- Hf2Mo (space group Cmcm): GGA-PBEsol lowest optical phonon at the zone centre (negative if imaginary) 71.07 cm⁻¹
- RbKGaF5 (space group Pmmm): r²SCAN+D4 lowest optical phonon at the zone centre (negative if imaginary) 65.93 cm⁻¹, mean electronic relative permittivity 1.915, long-wavelength refractive index (mean over directions) 1.384
- MgAl2S4 (space group R-3m): r²SCAN+D3(BJ) lowest optical phonon at the zone centre (negative if imaginary) 59.70 cm⁻¹, mean lattice thermal conductivity at 300 K 19.23 W/(m K), lattice thermal conductivity across the c axis at 300 K 27.85 W/(m K), mean lattice thermal conductivity at 300 K with a single isotope of each element 19.51 W/(m K)
- ZnPbF6 (space group R-3): GGA-PBEsol lowest optical phonon at the zone centre (negative if imaginary) 108.0 cm⁻¹, mean electronic relative permittivity 2.961, long-wavelength refractive index (mean over directions) 1.721
- Sn3S2Se4 (space group P3m1): r²SCAN+D3(BJ) lowest optical phonon at the zone centre (negative if imaginary) 19.60 cm⁻¹
- ferroelectric LiTaO3 (space group R3c): GGA-PBEsol lowest optical phonon at the zone centre (negative if imaginary) 141.1 cm⁻¹, mean lattice thermal conductivity at 300 K 6.174 W/(m K), lattice thermal conductivity across the c axis at 300 K 5.483 W/(m K), lattice thermal conductivity along the c axis at 300 K 7.557 W/(m K), mean lattice thermal conductivity at 300 K with a single isotope of each element 6.185 W/(m K) [experiment: thermal conductivity 4.2 W/(m K) (single crystal), thermal conductivity 4.4 W/(m K) (298 K)]
- AlB2-type magnesium diboride (space group P6/mmm), under uniaxial strain of -3% in the [11-20] direction: PET-OMAD-S (machine-learned potential) lowest optical phonon at the zone centre (negative if imaginary) 329.9 cm⁻¹
- LiZn2ScO4 (space group I-42m), at the lattice parameters of LiZn2AlO4: r²SCAN lowest optical phonon at the zone centre (negative if imaginary) 148.1 cm⁻¹, mean electronic relative permittivity 3.716, long-wavelength refractive index (mean over directions) 1.928, birefringence (extraordinary less ordinary index) 0.010
- Hg2ZnSeTe2 (space group Imm2), -2.4% uniaxial strain along [100]: r²SCAN lowest optical phonon at the zone centre (negative if imaginary) 12.44 cm⁻¹
- Ru3Al5 (space group Amm2): MACE-MPA-0 (machine-learned potential) lowest optical phonon at the zone centre (negative if imaginary) 65.69 cm⁻¹
- Sn3GeO8 (space group P-4m2), at 2.5 GPa: r²SCAN lowest optical phonon at the zone centre (negative if imaginary) 52.53 cm⁻¹
- Na2GeBr2Cl2 (space group Cmmm), under uniaxial strain of +1% in the [010] direction: r²SCAN lowest optical phonon at the zone centre (negative if imaginary) -34.89 cm⁻¹, mean electronic relative permittivity 3.453, long-wavelength refractive index (mean over directions) 1.858